Calculated properties

tetragonal WPdNi6 [P4/mmm], neutral Ni monovacancy (VNi) (next to 8 Ni and 4 Pd), vs. pure elements, 32 atoms/cell by PET-OMat-S (machine-learned potential) -> E_form 1.41 eV
tetragonal HfTiMnIn [P4mm] by DFT (r2SCAN) -> avg. spin mag. moment per Mn integration sphere 2.60 μ_B
TiCu9In2 [R-3m] by DFT (r2SCAN) -> abs(CQ) for In 19.7 MHz, maximum indium nuclear quadrupole resonance (NQR) frequency 3.29 MHz
hexagonal FeNi3 [P-6m2] by DFT (r2SCAN) -> average partial charge on iron by Bader partitioning 0.25 e, average partial charge on nickel by Bader partitioning -0.08 e
trigonal Sc2Ge5Te9 [P31m] by r2SCAN+rVV10 -> cell volume per atom 30.1 Å³ per atom
triclinic ordered W0.5Mo0.5O3 [P-1] by r2SCAN+U -> cell volume per atom 13.3 Å³ per atom
triclinic CaZrGeO5 [P-1], (10-2) face, O termination above O and O by DFT (r2SCAN) -> E − E_VBM of occupied surface states 1.43 eV, half the trace of the surface stress tensor (tensile positive) 1.5 N/m
rhombohedral ZrSnO3 [R-3], electron transport by r2SCAN + spin-orbit coupling -> maximum S²σ/τ at 300 K 32 ×10¹⁰ W/(m K² s), maximum S²σ/τ at 600 K 51 ×10¹⁰ W/(m K² s), maximum S²σ/τ at 900 K 65 ×10¹⁰ W/(m K² s)
tetragonal cobalt monotelluride [P4/nmm] by r2SCAN+rVV10 -> theoretical electronic band gap Eg with SOC included 0.00 eV
monoclinic FeNb3Se8S2 [Pm] by r2SCAN+rVV10 -> partial DOS of Fe 3d states at EF per eV and Fe atom 0.72, partial DOS of Nb 4d states at EF per eV and Nb atom 0.50, partial DOS of Se 4p states at EF per eV and Se atom 0.18, partial DOS of S 3p states at EF per eV and S atom 0.19
Sr3Sc4O9 [R3], electrons by r2SCAN + spin-orbit coupling -> absolute Seebeck coefficient S(T = 600 K) at doping level N = 1e+18 cm⁻³ -748 uV/K, absolute Seebeck coefficient S(T = 600 K) at doping level N = 1e+19 cm⁻³ -550 uV/K, absolute Seebeck coefficient S(T = 600 K) at doping level N = 1e+20 cm⁻³ -353 uV/K, absolute Seebeck coefficient S(T = 600 K) at doping level N = 1e+21 cm⁻³ -161 uV/K
hexagonal ordered WTe0.5S1.5 [P-6m2] by r2SCAN+rVV10 -> density of states at the Fermi level with spin-orbit coupling 0.02 per eV per atom
rhombohedral ordered In0.25Al0.75Sb0.5As0.5 [R3m] by DFT (PBEsol) -> Hill shear modulus 29.97 GPa, Hill Young's modulus EH 76.59 GPa, second-order elastic constant C11 102.3 GPa, second-order elastic constant C12 36.90 GPa, second-order elastic constant C13 31.61 GPa
CdInPS [Pmn21] by Boltzmann equation in r2SCAN -> coherence fraction κC/(κP + κC) at 300 K from r2SCAN BTE calculations 0.37 %, highest-to-lowest directional ratio of lattice thermal conductivity κl at 300 K obtained by solving the BTE with r2SCAN force constants 1.36, smallest eigenvalue of the κL tensor at 300 K (r2SCAN-BTE) 12.86 W/(m K), r2SCAN BTE mode-averaged phonon linewidth normalized by frequency at 300 K 0.57 %, κl,avg at T = 300 K (r²SCAN) 15.0 W/(m K)
tetragonal lead(II) tungstate by DFT (PBEsol) -> lattice constant a 5.458 angstrom, c-axis lattice parameter 11.936 angstrom; vs experimental value: a = 5.451, c = 12.034 Å (scheelite type)
rhombohedral ordered TiCo2Sn0.75Si0.25 [R-3m] by DFT (r2SCAN) -> cell volume per atom 13.3 Å³ per atom
tetragonal ordered Mg0.5Cd0.5S [P-4m2] by WC -> theoretical electronic band gap 1.95 eV
Ba2MnF6 [P-3m1] by r2SCAN+U (remark: has imaginary modes; without LO-TO splitting) -> highest Γ-point phonon frequency 441 1/cm
rutile lead(IV) oxide, (100)-plane biaxial strain: -2.4% by PET-OMAD-S (machine-learned potential) -> elastic strain energy 7.427 meV/atom, average in-plane stress (σxx + σyy)/2 (tensile > 0) -3.758 GPa
tetragonal plutonium(III) oxyfluoride [P4/nmm] by DFT (r2SCAN) -> separation of the two highest valence bands in the VBM spin channel 0.26 eV
triclinic BaSr2Si3O9 [P-1], holes by HSE06 + spin-orbit coupling -> absolute Seebeck coefficient S(T = 300 K) at doping level N = 1e+18 cm⁻³ 696 uV/K, absolute Seebeck coefficient S(T = 300 K) at doping level N = 1e+19 cm⁻³ 498 uV/K, absolute Seebeck coefficient S(T = 300 K) at doping level N = 1e+20 cm⁻³ 299 uV/K, absolute Seebeck coefficient S(T = 300 K) at doping level N = 1e+21 cm⁻³ 96 uV/K
orthorhombic Ca5Sn2As6 [Pbam], antisite Ca on the Sn sublattice (CaSn), at the chemical potential limit most favorable to the defect by r2SCAN+rVV10 with HSE06 band edges (remark: further charges may be stable) -> midgap formation energy 1.34 eV
orthorhombic ordered Sn0.625Ge0.375O [Pmm2], substitutional Sb impurity at the Sn site (SbSn) (site 4 of 5), substituted fraction x = 1/10 by hybrid DFT (HSE06) (remark: doubtful: it includes the strain energy of another functional's geometry) -> energy of substitution 1.52 eV
Ga7AlSb8 [F-43m], Al vacancy, in the growth that favours it most by r2SCAN+rVV10 with HSE06 band edges (remark: further charges may be stable) -> midgap formation energy 1.65 eV